- AgK3Se8Sn3 (space group #125): r²SCAN+rVV10 bulk modulus 22 GPa
- Cu2Sb/β-Ga2O3(001) Schottky contact: r²SCAN interfacial energy γ 1.44 J/m^2
- KPuGeSe4 (space group P21): r²SCAN+rVV10 atomic volume 28.7 Å^3/atom
- Al3Tb (space group #166): r²SCAN (remark: 4f levels left out) computed energy band gap 0.00 eV
- ordered Ta0.5Nb0.5Mo4 (space group #2): BLYP (remark: doubtful: it includes the strain energy of another functional's geometry) ΔEf -0.06 eV atom⁻¹
- V2Si (space group I4/mcm): r²SCAN lowest zone-centre optic mode frequency (negative when imaginary) 141.3 cm^-1
- Nb2O9Sb2Sr (space group #139), (105) surface: r²SCAN specific surface energy 0.40 J/m^2
- Cr3Ir2Rh (space group #74): r²SCAN per-atom electron population of the occupied Cr(3d) states 4.9, EF-referenced center of mass of the occupied Cr 3d partial DOS -2.02 eV, per-atom electron population of the occupied Rh(4d) states 8.3, EF-referenced center of mass of the occupied Rh 4d partial DOS -2.84 eV, per-atom electron population of the occupied Ir(5d) states 7.9, EF-referenced center of mass of the occupied Ir 5d partial DOS -3.23 eV
- amorphous Ge22As41S37 (at.%): r²SCAN+rVV10 (remark: a learned potential made the glass; its conductivities tend to be high) Cahill-Pohl lower limit to the thermal conductivity at 300 K 0.38 W m⁻¹ K⁻¹, high-temperature limit of the Cahill-Pohl minimum thermal conductivity 0.39 W m⁻¹ K⁻¹, longitudinal wave velocity 2.89 km s⁻¹, S-wave velocity 1.63 km s⁻¹
- ordered Hf0.5Zr2.5N2 (space group #12): r²SCAN average interband dielectric loss factor ε″ over the 800–2500 nm band 30
- B1 CaO, substitutional Mg impurity at the Ca site, in the growth that favours it most: r²SCAN with HSE06 band edges formation energy in the +2 charge state with the Fermi level at the valence band maximum 1.25 eV, formation energy in the 0 charge state with the Fermi level at the valence band maximum 0.73 eV
- AlB2-type B2Y (space group #191): vdW-DF2 (ρλ)_c 14.47 10⁻¹⁶ Ω m²
- AmMo2NaO8 (space group #82): r²SCAN ΔEf -2.50 eV atom⁻¹
- CsSe3YZn (space group #63), at 600 K: r²SCAN+rVV10 percentage ratio of third-order to harmonic forces under classical thermal sampling 29, four-phonon percentage of the total scattering rate of heat-carrying phonons 21, tunnelling contribution as a percentage of thermal conductivity 16
- B2FeGeO6 (space group #2): r²SCAN+U bulk modulus 178 GPa
- F6HfK2 (space group #15): r²SCAN bulk modulus 48 GPa